First-principles data

According to DFT-r2SCAN, Cd3ZnTe4 (I-42m) has a Fröhlich effective mass for holes of 0.48 m₀ and a Fröhlich-model mass m* of conduction electrons of 0.097 m₀.